Simulation summary

Task: estimate the r²SCAN+rVV10 result for the Au(111) [Fm-3m]/HfS3(001) [P21/m] interface, lattice match 2.
Answer: smallest cross-interface atomic separation 2.86 Å and interfacial dipole energy 0.530 eV

Q: What does r²SCAN+rVV10 give for P-3m1 Ta2C(0001) on Fm-3m SrF2(111)?
A: The smallest cross-interface atomic separation is 2.01 Å and the interfacial dipole energy is 1.87 eV.

Task: estimate the r²SCAN+rVV10 result for Fddd TiGe2(010) on Fm-3m PbS(111).
Answer: smallest cross-interface atomic separation 3.02 Å and interfacial dipole energy 0.698 eV

Task: estimate the r²SCAN+rVV10 result for the AlTi4N3(0001) [P63/mmc]/TlErS2(0001) [R-3m] interface.
Answer: smallest cross-interface atomic separation 2.76 Å and interfacial dipole energy 1.56 eV

Task: estimate the r²SCAN+rVV10 result for P63/mmc CrSb(10-10) on Pnma BaCu2Se2(100).
Answer: smallest cross-interface atomic separation 2.56 Å and interfacial dipole energy 0.580 eV

Task: estimate the r²SCAN+rVV10 result for P63/mmc RhTe(10-10) on I-42d MgSiAs2(101).
Answer: smallest cross-interface atomic separation 2.50 Å and interfacial dipole energy 0.52 eV

Task: estimate the r²SCAN+rVV10 result for the LuIr2(110) [Fd-3m]/Na2O(110) [Fm-3m] interface.
Answer: smallest cross-interface atomic separation 2.00 Å and interfacial dipole energy 3.03 eV

Task: estimate the r²SCAN+rVV10 result for Fm-3m Cu(100) on I41md TaP(001), fit 3.
Answer: smallest cross-interface atomic separation 2.47 Å and CPD 0.0977 eV

Task: estimate the r²SCAN+rVV10 result for the YbSi2(11-20) [P6/mmm]/SrF2(111) [Fm-3m] interface.
Answer: smallest cross-interface atomic separation 2.23 Å and interfacial dipole energy 0.575 eV

Q: What does r²SCAN+rVV10 give for the Ni2Ge(001) [Pnma]/Ba2ZrS4(001) [I4/mmm] interface?
A: The smallest cross-interface atomic separation is 2.13 Å and the interfacial dipole energy is 1.76 eV.

Task: estimate the r²SCAN+rVV10 result for Fm-3m Rh2P(110) on Pmc21 AlGaN2(100) [wurtzite (11-20)].
Answer: smallest cross-interface atomic separation 2.11 Å and interfacial dipole energy 0.35 eV

Q: What does r²SCAN+rVV10 give for I4/mmm Pt2Si(101) on I4/mmm Sr2ZnN2(110)?
A: The smallest cross-interface atomic separation is 1.77 Å and the interfacial dipole energy is 2.33 eV.

Q: What does r²SCAN+rVV10 give for the Ti(10-11) [P63/mmc]/Bi2OS2(001) [P4/nmm] interface?
A: The smallest cross-interface atomic separation is 2.29 Å.

Q: What does r²SCAN+rVV10 give for the PaAs(100) [Fm-3m]/InGaAs2(001) [P-4m2] [zincblende (100)] interface?
A: The smallest cross-interface atomic separation is 2.88 Å and the interfacial dipole energy is -0.978 eV.

Task: estimate the r²SCAN+rVV10 result for the C(110) [Fd-3m]/ScPdSb(110) [F-43m] interface.
Answer: smallest cross-interface atomic separation 2.20 Å

Task: estimate the r²SCAN+rVV10 result for the CoAl(111) [Pm-3m]/Sr3P2O8(0001) [R-3m] interface.
Answer: smallest cross-interface atomic separation 1.94 Å and interfacial dipole energy 2.80 eV